Calculated properties

Measurements on unstrained SiC (4H, P63mc) find a band gap of 3.26 eV (below 5 K). HSE06 gives SiC in Imm2 (-0.8% biaxial strain in the (100) plane) a computed energy band gap of 1.45 eV.

TASK gives InGeI3 in R3c a computed energy band gap of 1.58 eV.

evGW0@r2SCAN predicts that Ba5SrSSe3Te2 in Cm has a computed energy band gap of 3.02 eV.

HSE06 predicts that Ca4Pd3PtZn2 in C2 has a computed energy band gap of 0.00 eV.

HSE06 predicts that Eu3Ti2O5 in Immm has a computed energy band gap of 0.00 eV.

HSE06 gives In2Ti3S6 in P-1 a computed energy band gap of 0.54 eV.

As measured, AlAs (F-43m) has a band gap of 2.23 eV. PBEsol predicts that WZ aluminium arsenide has a computed energy band gap of 1.60 eV.

r2SCAN predicts that ScPd2Zn in P4/mmm has a computed energy band gap of 0.00 eV.